Simulation summary

crystal & symmetry & system & functional & remark & result \\
\hline
CN2OSe2 & P212121 & at 4 GPa & sX-LDA & - & theoretical min. direct gap 1.229 eV \\
GaInBP3 & Cm & (010) facet, t_film = 9.1 Å & DFT-r2SCAN & - & theoretical min. direct gap 1.297 eV \\
CsZnAs & C2/m & - & DFT (LDA) & - & theoretical min. direct gap 0.810 eV \\
CdNaP & F-43m & - & PBEsol+D3 & doubtful: the gap is so narrow that the bands may be crossed or inverted & theoretical min. direct gap 0.042 eV \\
Sr2La2ZnW2O12 & R-3m & - & DFT-HSE06 & - & theoretical min. direct gap 4.383 eV \\
PbSrCu2Lu2S6 & Amm2 & -1.5% uniaxial strain parallel to [100] & HISS & - & theoretical min. direct gap 3.134 eV; hole effective mass m_h* harmonically averaged over directions 2.001 m₀ \\
NaLuO2 & I41/amd & on the lattice of NaYO2 & DFT-HSE06 & - & theoretical min. direct gap 5.361 eV \\
zincblende SiGe & F-43m & sheared by +2.4% between the [001] and [110] axes & AM05 & - & theoretical min. direct gap 1.434 eV \\
Ge4Se3Te & P21/m & 2D form, 1 layer thick & r²SCAN+rVV10 & - & theoretical min. direct gap 1.323 eV \\
HfPbK2Te4 & P2/m & pressurized to 1.5 GPa & DFT-r2SCAN & - & theoretical min. direct gap 0.617 eV \\
Al4Se3S3 & Cm & +1% uniaxial strain parallel to [001] & DFT (LDA) & - & theoretical min. direct gap 1.576 eV \\
Sc2InSe4Cl & C2/m & - & DFT-HSE06 & - & theoretical min. direct gap 1.634 eV \\
Li5PTe & P4/mmm & - & WC & - & theoretical min. direct gap 1.663 eV \\
Zn2Mg2STe3 & Cm & - & DFT (LDA) & - & theoretical min. direct gap 0.963 eV \\
GaCd2CuSe4 & I-4 & -1.2% biaxial strain parallel to (110) & DFT-PBEsol & doubtful: the gap is so narrow that the bands may be crossed or inverted & theoretical min. direct gap 0.081 eV \\
Ta2ScLuO8 & P2 & ε_biax = +1.5% in the (100) plane, all other strains zero & r²SCANh & - & theoretical min. direct gap 5.427 eV \\
GaAl3AsSb3 & Amm2 & at 2 GPa & PBE0 & - & theoretical min. direct gap 1.254 eV \\
SnBa3S4 & Pmm2 & pressurized to 6 GPa & HSE12s+SOC & - & theoretical min. direct gap 1.608 eV \\
K2CaSe2 & P-3m1 & +0.8% biaxial strain parallel to (10-10) & PBEsol+D3(BJ) & - & theoretical min. direct gap 2.054 eV \\
AlIrTiMg & F-43m & - & B1WC & - & theoretical min. direct gap 2.106 eV; Voigt–Reuss–Hill shear modulus 84.86 GPa; VRH Young's modulus 218.1 GPa; C11 228.1 GPa; C12 139.9 GPa; C44 131.3 GPa \\
Cd3PbS4 & Cm & +3% biaxial strain parallel to (100) & DFT-HSE06 & - & theoretical min. direct gap 2.631 eV; elastic strain energy 8.322 meV/atom; mean biaxial stress (tension positive) 1.407 GPa \\
AgCs2GaF6 & P-3m1 & on the lattice of AgTl2GaF6 & r²SCAN+SOC & - & theoretical min. direct gap 3.872 eV \\
ReRb3O4 & Imm2 & constrained to the Cs3ReO4 lattice & DFT-HSE06 & - & theoretical min. direct gap 3.073 eV \\
K2AgAuS2 & C2/m & (010) surface, 12.6 Å film & DFT-HSE06 & - & theoretical min. direct gap 3.018 eV \\